Simulation summary

compound, symmetry, system, functional, remark, result
LiInZrBr6, P-31c, -, r2SCAN+rVV10, -, principal component of the electric field gradient at the lithium site 0.00 ×10²¹ V/m²; principal component of the electric field gradient at the indium site -0.60 ×10²¹ V/m²; EFG asymmetry (In) 0.00; abs(CQ) for In 11.3 MHz; highest-frequency In NQR line 1.88 MHz; principal component of the electric field gradient at the zirconium site -0.47 ×10²¹ V/m²
MoNbCu3Al3, P4mm, -, PET-OMAD-S (machine-learned potential), without LO-TO splitting, highest Γ-point phonon frequency 364 cm^-1
Se2Y3, "P-3m1, #164", -, r2SCAN+rVV10, -, ħω_p 2.78 eV; rms band velocity at the Fermi level 3.51 ×10⁵ m/s; ρλ 24.8 ×10⁻¹⁶ Ω m²; smallest intraband plasma frequency 2.43 eV; maximum plasma energy ħω_p 2.93 eV; electrical resistivity times electron mean free path (ρ·λ) for transport along the best axis 22.8 ×10⁻¹⁶ Ω m²
HfN5Ti2V2, "I4/mmm, #139", "(110) surface plane, film thickness 6.3 Å", DFT-HSE06, doubtful: it includes the strain energy of another functional's geometry, surface energy σ 1.21 J m-2
Mg4Nb2O9, P-3c1, -, harmonic phonons in HSE06 (as a correction to r2SCAN's), -, HSE06 rms displacement of O along one axis at 298 K 0.073 Å; O-projected mean phonon frequency ⟨ω⟩ from HSE06 456 cm^-1
La4SbTe7, "P-4m2, #115", -, r2SCAN+rVV10, -, shortest Sb–Te distance 3.18 Å; shortest Te–Te distance 3.18 Å; shortest La–Te distance 3.30 Å
Cl2FU, "Cmcm, #63", -, r2SCAN+rVV10, -, E_hull 84 meV atom⁻¹; cohesive energy per atom 5.21 eV atom⁻¹; ρ 5.59 g/cm^3; formation enthalpy with spin-orbit coupling -2.784 eV atom⁻¹
CrO8PaSb2, "Cmmm, #65", -, r2SCAN+U, -, Cr 3d electron count per atom (filled states) 4.1; centroid of the occupied Cr 3d PDOS (EF = 0) -4.04 eV; Pa 6d electron count per atom (filled states) 1.5; centroid of the occupied Pa 6d PDOS (EF = 0) -6.22 eV; Pa 5f electron count per atom (filled states) 1.5; centroid of the occupied Pa 5f PDOS (EF = 0) -4.55 eV
CuAu-ordered InAlAs2, P-4m2, In vacancy, r2SCAN+rVV10 with HSE06 band edges, -, "zero-phonon transition energy for electron capture by the q = -1 defect 0.78 eV; dFC (electron capture, initial charge state -1) 0.23 eV; mean phonon energy ħω for electron capture at q = -1 24 meV; Huang–Rhys factor (lower bound) for electron capture in the -1 charge state 9.7; classical barrier for electron capture by multiphonon emission at a center of charge -1 0.33 eV; PL band maximum ħω_max for radiative capture of a CBM electron in charge state -1 0.55 eV"
CuOPPu, "P4/nmm, #129", -, DFT-r2SCAN, -, bandgap calculated with spin–orbit coupling (SOC) 0.00 eV
As2BrCa4H, "R-3m, #166", -, LDA (VWN), -, calculated band-gap energy 1.35 eV
AuPd2Y5, "I4/mcm, #140", -, DFT-r2SCAN, -, Y 4d electron count per atom (filled states) 2.0; centroid of the occupied Y 4d PDOS (EF = 0) -1.86 eV; Pd 4d electron count per atom (filled states) 9.3; centroid of the occupied Pd 4d PDOS (EF = 0) -3.75 eV; Au 5d electron count per atom (filled states) 9.6; centroid of the occupied Au 5d PDOS (EF = 0) -4.86 eV
Mn2Tm, "P6_3/mmc, #194", "(10-10) surface plane, Tm2Mn-terminated, with Mn beneath", DFT-r2SCAN, -, surface energy σ 1.38 J m-2
InGa4S7, Pmn21, -, r2SCAN+rVV10, -, hole effective mass along the a axis 5.2 m0; hole effective mass along the c axis 13 m0
Ta8Nb2Al, P-1, -, DFT-r2SCAN, -, D(EF) with spin-orbit interaction 1.11 per eV per atom; cohesive energy with SOC 6.99 eV atom⁻¹
gallium(III) nitride (GaN), "P6_3mc, #186", "migration of the Zn_Ga–V_Ga pair, wurtzite, q = -4", DFT-r2SCAN, "The guest and the vacancy have formal charges of one sign, so they may repel, and be kept together only by the definition", energy barrier for migration within the (0 0 1) plane 2.21 eV; energy at the top of the highest solute-atom jump 1.78 eV; upper bound on the 3D migration barrier 2.49 eV
La2Cu2AlInGa4, Pmm2, "+1.5% biaxial strain in the (100) plane, other dimensions held", DFT-HSE06, -, "near-Fermi-level density of states (DOS, window half-width ≈ 0.2 eV) 0.233 states/eV per atom; strain energy Es 5.369 meV atom⁻¹; half-trace of the in-plane stress tensor (compression negative) 2.761 GPa"
Ag14MgSb, "Amm2, #38", -, DFT-r2SCAN, -, average volume per atom 17.9 Å^3/atom
AsKMoO6, "Pnma, #62", -, r2SCAN shifted to the HSE06 gap, -, refractive index in the long-wavelength limit 1.92; electronic part of the relative permittivity (εel) 3.70; RI at 589 nm 1.97; Δn (long-wavelength limit) 0.121; Δn at 589 nm 0.127; Abbe value 27
GaNiZr4, "P4/mcc, #124", -, PET-OMat-S (machine-learned potential), -, elastic tensor component C11 141.4 GPa; elastic tensor component C12 83.34 GPa; elastic tensor component C13 78.96 GPa; elastic tensor component C33 134.7 GPa; elastic tensor component C44 37.54 GPa
SbSe2, "P-3m1, #164", -, r2SCAN+rVV10, -, spectral reflectance R(λ) at 450 nm 39 %; spectral reflectance R(λ) at 550 nm 34 %; spectral reflectance R(λ) at 633 nm 28 %; spectral reflectance R(λ) at 650 nm 28 %
Br6CeCsK, "P-31c, #163", -, DFT-HSE06, -, calculated band-gap energy 2.67 eV
Al2O11Sn4, "P-1, #2", -, rVV10, -, calculated smallest direct gap 1.733 eV
BGaP2, "P-4m2, #115", -, DFT (LDA), -, bulk modulus B0 122 GPa
SeTa2Te2, "C2/m, #12", "isolated sheet, 1-layer", r2SCAN+D3(BJ), -, mean distance to the closest neighbouring atom 2.680 Å; out-of-plane distance between the outermost atoms 4.326 Å; unit-cell edge length a 3.466 Å; b-axis lattice constant 20.48 Å
AsDySe, "Pnma, #62", at a temperature of 300 K, DFT-r2SCAN, -, median phonon mean free path for heat conduction 19 nm; median speed of heat-carrying phonons 2.0 km/s; κ-weighted median phonon relaxation time 9.9 ps
I4ScTl, "C2/m, #12", -, r2SCAN+rVV10, -, mdh* 0.81 m0; effective DOS Nv (T = 300 K) 1.8e+19 per cm³; energy offset between the first and second valence bands 0.39 eV
Cs7SbTe2, "P2_1/m, #11", -, r2SCAN with spin-orbit coupling, -, VB-edge spin splitting Δv from r2SCAN 0.000 meV; coefficient of the k-linear term in the valence-band-edge spin splitting calculated with r2SCAN 0.00 eV Å; Rashba character of the spin texture around the valence band maximum in r²SCAN 0.00 %; conduction-band-edge spin splitting calculated with r²SCAN 0.000 meV; linear-in-k spin-splitting parameter of the conduction band edge from r²SCAN 0.00 eV Å
Y2AlSe, Cmcm, -, DFT-r2SCAN, -, average Bader charge of Y 1.57 e; average Bader charge of Al -1.54 e; average Bader charge of Se -1.60 e
SnTeZr, "P4/nmm, #129", -, DFT-r2SCAN, -, bandgap calculated with spin–orbit coupling (SOC) 0.00 eV
AuPd2Zr, "Pmmn, #59", -, DFT-r2SCAN, -, ε2^inter(0.5 eV) 26; ε2^inter(0.75 eV) 20; ε2^inter(1 eV) 20; ε2^inter(1.25 eV) 16; ε2^inter(1.5 eV) 16; ε2^inter(2 eV) 19
CrLi2O4Ti, "Pnma, #62", -, r2SCAN+U, -, abs(CQ) for Ti 34.6 MHz; highest-frequency Ti NQR line 7.38 MHz